DFT-r2SCAN run on MgAl2S4 (magnesium thioaluminate) [No. 62] finished: formation energy relative to the convex hull = 0.0 meV/atom, cohesion energy = 4.36 eV atom⁻¹, mass density = 2.55 g/cm3
r2SCAN+rVV10 run on C10H10FNO3S [No. 2] finished: formation energy relative to the convex hull = 273 meV/atom, cohesion energy = 4.85 eV atom⁻¹, mass density = 1.60 g/cm3
r2SCAN+rVV10 run on P2N7H12Cl [P-1] finished: formation energy relative to the convex hull = 11 meV/atom, cohesion energy = 3.70 eV atom⁻¹, mass density = 1.70 g/cm3
r2SCAN+rVV10 run on Cu2MgSnTe4 [No. 121] finished: formation energy relative to the convex hull = 28 meV/atom, cohesion energy = 3.30 eV atom⁻¹, mass density = 5.49 g/cm3, ΔHf (incl. SOC) = -0.349 eV atom⁻¹
DFT-r2SCAN run on CuAlZrS4 [Imma] finished: formation energy relative to the convex hull = 46 meV/atom, cohesion energy = 4.85 eV atom⁻¹, mass density = 3.86 g/cm3
r2SCAN+U run on Y2CoPdO6 [No. 14] finished: formation energy relative to the convex hull = 21 meV/atom, mass density = 6.39 g/cm3
r2SCAN+rVV10 run on Cs4SiTe4 [P-43n] finished: formation energy relative to the convex hull = 0.0 meV/atom, cohesion energy = 3.04 eV atom⁻¹, mass density = 4.16 g/cm3, ΔHf (incl. SOC) = -1.045 eV atom⁻¹
r2SCAN+U run on VOF2 [P31] finished: formation energy relative to the convex hull = 18 meV/atom, mass density = 3.49 g/cm3 [experimental value: VOF2 (phase not stated): density = 3.396 g/cm³ (293 K, pycnometry)]
r2SCAN+rVV10 run on Tl4HfTe4 [No. 148] finished: formation energy relative to the convex hull = 0.0 meV/atom, cohesion energy = 3.47 eV atom⁻¹, mass density = 8.53 g/cm3, ΔHf (incl. SOC) = -0.515 eV atom⁻¹
r2SCAN+rVV10 run on SrLaCuTeS2 [No. 63] finished: formation energy relative to the convex hull = 80 meV/atom, cohesion energy = 4.93 eV atom⁻¹, mass density = 4.83 g/cm3, ΔHf (incl. SOC) = -1.763 eV atom⁻¹
DFT-r2SCAN run on Sc2NiPdSb2 [No. 6] finished: formation energy relative to the convex hull = 11 meV/atom, cohesion energy = 4.70 eV atom⁻¹, mass density = 6.90 g/cm3, ΔHf (incl. SOC) = -1.050 eV atom⁻¹
r2SCAN+U+rVV10 run on KLiVCl6 [No. 5] finished: formation energy relative to the convex hull = 38 meV/atom, mass density = 2.23 g/cm3
DFT-r2SCAN run on Ca2B2O5 (calcium pyroborate) [No. 2] finished: formation energy relative to the convex hull = 30 meV/atom, cohesion energy = 6.45 eV atom⁻¹, mass density = 2.77 g/cm3 [experimental value: Ca2B2O5 (P21/c): density = 2.85 g/cm³]
r2SCAN+U run on Li3Mo(PO4)2 [No. 12] finished: formation energy relative to the convex hull = 11 meV/atom, mass density = 3.61 g/cm3
r2SCAN+rVV10 run on CrPSe2S2 [C2/m] finished: formation energy relative to the convex hull = 0.0 meV/atom, cohesion energy = 3.67 eV atom⁻¹, mass density = 3.85 g/cm3
r2SCAN+rVV10 run on TlN2F [No. 8] finished: formation energy relative to the convex hull = 106 meV/atom, cohesion energy = 4.07 eV atom⁻¹, mass density = 4.75 g/cm3, ΔHf (incl. SOC) = -0.821 eV atom⁻¹
r2SCAN+U run on Mn(HSO4)2 (manganese(II) hydrogen sulfate) [No. 14] finished: formation energy relative to the convex hull = 0.0 meV/atom, mass density = 2.63 g/cm3 [experimental value: density = 2.389 g/cm³ (298 K, pycnometry)]
r2SCAN+U+rVV10 run on Rb2CrI5 [No. 8] finished: formation energy relative to the convex hull = 65 meV/atom, mass density = 4.10 g/cm3, ΔHf (incl. SOC) = -1.062 eV atom⁻¹
r2SCAN+U run on Cs2Fe2O(PO4)2 [No. 2] finished: formation energy relative to the convex hull = 15 meV/atom, mass density = 3.71 g/cm3
r2SCAN+rVV10 run on AlH5 [No. 10] finished: formation energy relative to the convex hull = 35 meV/atom, cohesion energy = 2.59 eV atom⁻¹, mass density = 0.95 g/cm3
DFT-r2SCAN run on Sr2MgN2 [No. 72] finished: formation energy relative to the convex hull = 70 meV/atom, cohesion energy = 3.68 eV atom⁻¹, mass density = 4.43 g/cm3
r2SCAN+rVV10 run on Rb2Ba6Sb5HO [I4/mcm] finished: formation energy relative to the convex hull = 16 meV/atom, cohesion energy = 3.58 eV atom⁻¹, mass density = 4.93 g/cm3, ΔHf (incl. SOC) = -1.300 eV atom⁻¹
DFT-r2SCAN run on PuB4O8 [No. 15] finished: formation energy relative to the convex hull = 6 meV/atom, cohesion energy = 6.68 eV atom⁻¹, mass density = 6.23 g/cm3, ΔHf (incl. SOC) = -2.786 eV atom⁻¹
r2SCAN+U run on PbMnO3 (lead manganite) [No. 15] finished: formation energy relative to the convex hull = 91 meV/atom, mass density = 8.72 g/cm3, ΔHf (incl. SOC) = -1.539 eV atom⁻¹